{"formula": "hexagonal YNi3Ga2", "sg": "P6/mmm, hexagonal", "xc": "DFT-r2SCAN", "field gradient Vzz (Y) [×10²¹ V/m²]": 1.11, "field gradient's asymmetry (Y)": 0.00, "field gradient Vzz (Ni) [×10²¹ V/m²]": -0.66, "field gradient's asymmetry (Ni)": 0.67, "quadrupole coupling size (Ni) [MHz]": 2.57, "highest NQR line (Ni) [MHz]": 1.38}
{"formula": "tetragonal Ca2MgGeN", "sg": "P4/mmm, tetragonal", "xc": "DFT-r2SCAN", "elastic constant (C11) [GPa]": 124, "elastic constant (C12) [GPa]": 17.7, "elastic constant (C13) [GPa]": 44.2, "elastic constant (C33) [GPa]": 150, "elastic constant (C44) [GPa]": 64.9, "elastic constant (C66) [GPa]": 37.7}
{"formula": "hR24-WB3", "sg": "R-3m, rhombohedral", "xc": "DFT-r2SCAN", "volume [Å³ per atom]": 9}
{"formula": "AcScZn2Al2", "sg": "P-3m1", "xc": "DFT-r2SCAN", "net moment [μB per atom]": 0.1}
{"formula": "orthorhombic C4H8AgNO2S", "sg": "P212121, orthorhombic", "xc": "r²SCAN+rVV10", "mean Bader basin volume (Ag) [Å³]": 21.8, "mean Bader basin volume (C) [Å³]": 7.5, "mean Bader basin volume (O) [Å³]": 15.7, "mean Bader basin volume (N) [Å³]": 12.0, "mean Bader basin volume (H) [Å³]": 5.1, "mean Bader basin volume (S) [Å³]": 23.6}
{"formula": "cubic Laves phase ScCo2", "case": "(100) slab, a half-occupied layer of Sc termination above 2 Co", "xc": "DFT-r2SCAN", "outer atoms move out from slab middle (Sc) [Å]": -0.11}
{"formula": "ZnO", "sg": "P63mc", "case": "holes", "xc": "HSE06 + spin-orbit coupling", "Seebeck coefficient at 300 K (doping 1e+18 per cm³) [μV/K]": 651, "Seebeck coefficient at 300 K (doping 1e+19 per cm³) [μV/K]": 454, "Seebeck coefficient at 300 K (doping 1e+20 per cm³) [μV/K]": 262, "Seebeck coefficient at 300 K (doping 1e+21 per cm³) [μV/K]": 99}
{"formula": "tetragonal SrAgTeF", "sg": "P4/nmm, tetragonal", "xc": "DFT-r2SCAN", "field gradient Vzz (Te) [×10²¹ V/m²]": 13.5, "field gradient's asymmetry (Te)": 0.00, "field gradient Vzz (F) [×10²¹ V/m²]": -0.72, "field gradient's asymmetry (F)": 0.00}
{"formula": "ZnInSn", "sg": "P4/nmm", "xc": "rev-vdW-DF2", "energy of formation [eV per atom]": 0.1}
{"formula": "rhombohedral Rb2Pb(SeO4)2", "sg": "R-3m, rhombohedral", "xc": "DFT-r2SCAN", "elastic constant (C11) [GPa]": 68.7, "elastic constant (C12) [GPa]": 33.8, "elastic constant (C13) [GPa]": 25.6, "elastic constant (C33) [GPa]": 74.1, "elastic constant (C44) [GPa]": 20.9, "elastic constant (C14) [GPa]": -2.9}
{"formula": "orthorhombic Mg4La2AuAg", "sg": "Amm2, orthorhombic", "case": "+1.2% isotropic strain within the (010) plane", "xc": "DFT-r2SCAN", "volume [Å³ per atom]": 25}
{"formula": "monoclinic Y3SiTe2", "sg": "C2/c, monoclinic", "xc": "r²SCAN+rVV10", "reflectance (450 nm) [%]": 34, "reflectance (550 nm) [%]": 33, "reflectance (633 nm) [%]": 31, "reflectance (650 nm) [%]": 31}
{"formula": "monoclinic RuZn2Ga", "sg": "P21/m, monoclinic", "xc": "DFT-r2SCAN", "electrons per atom (filled shells, Ru 4d)": 7.8, "band centre from the Fermi level (filled shells, Ru 4d) [eV]": -2.27, "electrons per atom (filled shells, Zn 3d)": 10, "band centre from the Fermi level (filled shells, Zn 3d) [eV]": -7.77, "electrons per atom (filled shells, Ga 4s)": 1.2, "band centre from the Fermi level (filled shells, Ga 4s) [eV]": -7.40}
{"formula": "hexagonal Hf5Sn4", "sg": "P63/mcm, hexagonal", "xc": "DFT-r2SCAN", "colour CIELAB (L*)": 76, "colour CIELAB (a*)": 2, "colour CIELAB (b*)": 4, "colour CIELAB (C*)": 4}
{"formula": "orthorhombic YRuO3", "sg": "Pnma, orthorhombic", "xc": "DFT-PBEsol", "remark": "without LO-TO splitting", "top optical phonon [cm⁻¹]": 589}
{"formula": "triclinic GdSb18As5S36", "sg": "P1, triclinic", "xc": "r²SCAN+rVV10", "remark": "the magnetic order is undecided", "net moment [μB per atom]": 0.1}
{"formula": "monoclinic Ca6AsP2N", "sg": "P21/c, monoclinic", "xc": "DFT-r2SCAN", "mean electron mass [electron masses]": 0.49}
{"formula": "monoclinic BaCrSeO6", "sg": "C2, monoclinic", "xc": "r²SCAN shifted to the HSE06 gap", "refractive index at 589 nm (at 19° from c)": 1.92, "refractive index at 589 nm (at 9° from b)": 2.06, "refractive index at 589 nm (at 22° from a)": 2.12}
{"formula": "Cu2OCl2", "sg": "Fddd", "xc": "DFT-r2SCAN", "energy of formation [eV per atom]": -0.8, "experimental value": "formation enthalpy = -384.65 kJ/mol (298 K)"}
{"formula": "tetragonal Hf2ON2", "sg": "I4/mmm, tetragonal", "case": "mobile electrons", "xc": "r²SCAN + spin-orbit coupling", "Seebeck coefficient at 600 K (doping 1e+18 per cm³) [μV/K]": -563, "Seebeck coefficient at 600 K (doping 1e+19 per cm³) [μV/K]": -365, "Seebeck coefficient at 600 K (doping 1e+20 per cm³) [μV/K]": -170, "Seebeck coefficient at 600 K (doping 1e+21 per cm³) [μV/K]": -29}
{"formula": "tetragonal Zn5In2Te8", "sg": "I-4m2, tetragonal", "xc": "DFT-HSE06", "calculated least direct gap [eV]": 1.48, "calculated band gap with spin-orbit coupling [eV]": 1.22, "calculated least direct gap with spin-orbit coupling [eV]": 1.22}
{"formula": "Sr6FeTi3O14", "sg": "P4mm", "xc": "DFT-HSE06", "calculated gap of one spin [eV]": 2.26}
{"formula": "YScAu2Sn2", "sg": "P3m1", "xc": "MS-PBEl", "energy of formation [eV per atom]": -0.9}
{"formula": "orthorhombic Y2RuZn2", "sg": "Immm, orthorhombic", "xc": "DFT-r2SCAN", "calculated band gap [eV]": 0.0}
{"formula": "tetragonal Zr4CoPd", "sg": "P4/mcc, tetragonal", "xc": "DFT-r2SCAN", "electrons per atom (filled shells, Zr 4d)": 3.1, "band centre from the Fermi level (filled shells, Zr 4d) [eV]": -1.59, "electrons per atom (filled shells, Co 3d)": 7.9, "band centre from the Fermi level (filled shells, Co 3d) [eV]": -2.02, "electrons per atom (filled shells, Pd 4d)": 9.2, "band centre from the Fermi level (filled shells, Pd 4d) [eV]": -3.94}
{"formula": "tetragonal MnZrSnO6", "sg": "P42nm, tetragonal", "xc": "r²SCAN+U", "quadrupole coupling size (Zr) [MHz]": 29.0, "highest NQR line (Zr) [MHz]": 8.39, "field gradient Vzz (Sn) [×10²¹ V/m²]": -4.51, "field gradient's asymmetry (Sn)": 0.88}
{"formula": "tetragonal ZrV2Ga4", "sg": "I4/mmm, tetragonal", "xc": "r²SCAN+rVV10", "density [g/cm³]": 7.29, "energy above competing phases [meV/atom]": -52, "cohesive energy [eV/atom]": 4.51, "states at Fermi level [per eV per atom]": 0.17}
{"formula": "gadolinium gallium garnet (Gd3Ga5O12)", "case": "neutral oxygen vacancy defect, under oxygen-rich conditions", "xc": "DFT-r2SCAN", "defect formation energy [eV]": 5.0}
{"formula": "WIrNi4", "sg": "F-43m", "xc": "DFT-PBEsol", "energy of formation [eV per atom]": -0.1}
{"formula": "monoclinic Cd2Si2SbPAs2", "sg": "C2, monoclinic", "xc": "DFT-PBEsol", "calculated band gap [eV]": 0.5}
{"formula": "hexagonal TaW3S2Se6", "sg": "P-6m2, hexagonal", "case": "substitutional phosphorus on the selenium site (site 1 of 3), 1/18 substitution", "xc": "SCAN+rVV10", "density of states within about 0.4 eV of the Fermi level [states/eV per atom]": 0.170}
{"formula": "orthorhombic Pu11Ru4Sn9", "sg": "Cmmm, orthorhombic", "xc": "DFT-r2SCAN", "density [g/cm³]": 11.80, "energy above competing phases [meV/atom]": 0, "cohesive energy [eV/atom]": 4.28, "states at Fermi level [per eV per atom]": 1.23}